DFT results

compound & space group & method & result \\
\hline
MgO2Sr & P4/nmm, No. 129 & HSE & unit cell volume (8 atoms) 109.5 Å³ \\
Ag3O4Sb & P-43n, No. 218 & GGA-PBEsol & unit cell volume 238.3 Å³; number of atoms in the cell 16 \\
NiAuSn & Pnma & r²SCAN & unit cell volume (12 atoms) 211.0 Å³; volume per atom 17.58 Å³ \\
MoIr3Si5 & P3m1 & r2SCAN+rVV10 & conventional cell volume (Z = 1) 140.7 Å³ \\